DFT results

[r2SCAN meta-GGA] Pd5Au2Zn (space group I4/mmm): unit cell volume = 245.4 Å³, number of atoms in the cell = 16, volume per atom = 15.34 Å³
[HSE06 hybrid DFT] In4GaN5 (space group Imm2): unit cell volume = 291.5 Å³, number of atoms in the cell = 20, volume per atom = 14.58 Å³
[DFT (PBEsol)] Hf2Ni12Si7 (space group P-3): unit cell volume = 252.6 Å³, number of formula units Z = 1
[TM] Sc6P3TeSe2 (space group C2/m): unit cell volume = 481.2 Å³, number of atoms in the cell = 24, volume per atom = 20.05 Å³
[PET-OMat-S+D3(BJ) (machine-learned potential)] Janus SnSSe (space group P3m1): unit cell volume = 72.67 Å³, number of atoms in the cell = 3
[DFT (PBE)] NdCr4P4 (space group P42/nmc): unit cell volume = 253.1 Å³, number of formula units Z = 2, volume per atom = 14.06 Å³
[r2SCAN meta-GGA] K3ScBr6 (space group C2/m): unit cell volume = 706.8 Å³, number of atoms in the cell = 20, volume per atom = 35.34 Å³
[r2SCAN meta-GGA] SnHg3Se4 (space group I4/mmm): unit cell volume = 389.1 Å³, number of atoms in the cell = 16, volume per atom = 24.32 Å³
[r2SCAN meta-GGA] Hf3Co8Cu (space group R3m): unit cell volume (hexagonal axes, 36 atoms) = 472.7 Å³
[PET-OMat-S+D3(BJ) (machine-learned potential)] Na2ScSbS4 (space group P2/m): unit cell volume = 166.2 Å³, number of atoms in the cell = 8, volume per atom = 20.77 Å³
[MACE-MPA-0 (machine-learned potential)] YAgO2 (space group P63/mmc): unit cell volume (8 atoms) = 137.5 Å³
[PET-OMAD-S (machine-learned potential)] TaNbS5 (space group Pm): unit cell volume (Z = 1) = 167.0 Å³
[DFT (PBEsol)] HfZr3N4 (space group P4/mmm): unit cell volume (8 atoms) = 93.58 Å³
[r2SCAN meta-GGA] Cs2KLa3Te3Se3 (space group P1): unit cell volume = 468.0 Å³, number of atoms in the cell = 12, volume per atom = 39.00 Å³
[r2SCAN meta-GGA] GaAl4N5 (space group Imm2): unit cell volume = 212.2 Å³, number of formula units Z = 2, volume per atom = 10.61 Å³
[r2SCAN meta-GGA] LaHCl (space group P4/nmm): unit cell volume = 116.5 Å³, number of formula units Z = 2
[PET-MAD-S 1.6 (machine-learned potential)] SrNa6F8 (space group R-3): unit cell volume (hexagonal axes) = 621.3 Å³, number of formula units Z = 3
[r²SCAN+rVV10] Pd2InTe4 (space group C2/m): unit cell volume (Z = 2) = 384.2 Å³, volume per atom = 27.44 Å³
[DFT (PBE)] ErCrSb3 (space group Pbcm): unit cell volume = 473.8 Å³, number of formula units Z = 4
[DFT (PBEsol)] BST50 (BaSrTi2O6) (space group Amm2): unit cell volume = 246.4 Å³, number of atoms in the cell = 20, volume per atom = 12.32 Å³
[vdW-DF3-opt2] Be4Si2O7(OH)2 (space group Cmc21): unit cell volume (68 atoms) = 603.8 Å³
[r²SCANh] HfSn7O8(SO4)8 (space group P-1): unit cell volume (Z = 1) = 740.3 Å³
[r2SCAN meta-GGA] ZrMnNiAl5 (space group I4mm): unit cell volume (16 atoms) = 239.8 Å³, volume per atom = 14.99 Å³
[RPBE] MgSiN2 (space group P3m1): unit cell volume = 45.26 Å³, number of atoms in the cell = 4
[DFT-LDA] Ga5Al3NSb7 (space group Pmm2): unit cell volume (16 atoms) = 408.8 Å³
[MACE-MPA-0 (machine-learned potential)] rocksalt zinc telluride: unit cell volume = 191.2 Å³, number of formula units Z = 4
[vdW-DF-cx] rutile vanadium dioxide: unit cell volume = 58.21 Å³, number of atoms in the cell = 6
[DFT (PBE)] LaLi2In (space group Fm-3m): unit cell volume (Z = 4) = 365.9 Å³
[BEEF-vdW] MgZnSeTe (space group Cc): unit cell volume = 462.0 Å³, number of atoms in the cell = 16
[DFT (PBEsol)] cubic In5AgS8: unit cell volume = 1265 Å³, number of atoms in the cell = 56, volume per atom = 22.58 Å³
[PET-OMat-S (machine-learned potential)] FePTe (space group P21/c): unit cell volume = 200.7 Å³, number of formula units Z = 4
[r2SCAN meta-GGA] Ca3Al3N5 (space group P-1): unit cell volume = 290.4 Å³, number of atoms in the cell = 22